Simulation summary

Crystal, Space group, Method, Interband ε2 (0.5 eV), Interband ε2 (0.75 eV), Interband ε2 (1 eV), Interband ε2 (1.25 eV), Interband ε2 (1.5 eV), Interband ε2 (2 eV)
Sc6AlAs2Se3, "C2/m, no. 12", r2SCAN meta-GGA, 26, 17, 18, 15, 13, 9.9
CrRuIr2, "P4/mmm, no. 123", r2SCAN meta-GGA, 72, 48, 43, 50, 37, 43